BaCaBeSb2 in Cmc21 by PET-OMat-S (machine-learned potential) → cell volume 607.0 Å³, number of formula units Z 4, volume per atom 30.35 Å³
Hg₄Se₃S in P4̄3m by Stillinger-Weber (force field) → conventional cell volume 218.8 Å³, number of formula units Z 1
InGa₂P₃ in P3m1 by LDA → unit cell volume 256.7 Å³, number of atoms in the cell 12
Al₂PSb in R3m by PET-MAD-S 1.6+D3(BJ) (machine-learned potential) → unit-cell volume (hexagonal axes) 293.1 Å³, number of formula units Z 3
NiCu₆ in C2/m by r2SCAN → volume of the unit cell (14 atoms) 157.6 Å³, volume per atom 11.26 Å³
Hg₂MnNiF₁₀ in P2₁/c by PBE+U → unit cell volume (Z = 2) 402.1 Å³, volume per atom 14.36 Å³
BeZn₂S₂Se in P3m1 by r2SCAN → cell volume V 113.3 Å³, number of atoms in the cell 6
YFe₃ in R3̄m by vdW-DF3-opt2 → volume of the unit cell (hexagonal axes, Z = 9) 523.1 Å³, volume per atom 14.53 Å³
BaTe3 in P-421m by PET-OMat-S (machine-learned potential) (remark: doubtful) → unit-cell volume (Z = 2) 286.1 Å³
wurtzite gallium phosphide in P6₃mc by GFN1-xTB (tight binding) → unit cell volume (4 atoms) 90.13 Å³
SrZn₂N₂ in P3̄m1 by PBEsol → volume of the conventional unit cell (5 atoms) 66.67 Å³
La₂ZrSe₅ in Pnma by r2SCAN → volume of the conventional unit cell (32 atoms) 807.7 Å³
In₃GaAs₃Sb in Pm by HSE06 → conventional cell volume 229.5 Å³, number of formula units Z 1, volume per atom 28.69 Å³
Ti₂TaZn in P4/mmm by r2SCAN → unit-cell volume (4 atoms) 64.88 Å³
W₂Re₂S₇Te in Pm by LDA → conventional cell volume (12 atoms) 210.3 Å³
Sc₃TaN₄ in Cmmm by r2SCAN+rVV10 → volume of the unit cell 175.2 Å³, number of atoms in the cell 16
CaScCu₂Sn₂ in P3̄m1 by r2SCAN+SOC → conventional cell volume (Z = 1) 126.9 Å³
LiCuIn2Te4 in I-4 by PBEsol → unit cell volume 493.1 Å³, number of formula units Z 2
MnCo₄InGa₂ in Pmmm by SevenNet-l3i5 (machine-learned potential) (remark: doubtful: it relaxed to a cell whose proportions differ from the given one's by over 8%) → unit cell volume (Z = 1) 103.7 Å³
Tl₃Ac₂ScSe₆ in C2/m by r2SCAN+rVV10 → conventional cell volume (24 atoms) 744.5 Å³, volume per atom 31.02 Å³
cobalt antimony sulfide in P2₁3 by r2SCAN+rVV10 → cell volume V (Z = 4) 196.1 Å³
Pb2ZnS2Te in I4mm by PBE → conventional cell volume (12 atoms) 348.6 Å³
CoNi2Cu3 in Pmmm by EAM (force field) → unit-cell volume 68.45 Å³, number of atoms in the cell 6
Ca₂CrVO₆ in P2₁/c by r2SCANh → cell volume V (Z = 2) 210.6 Å³, volume per atom 10.53 Å³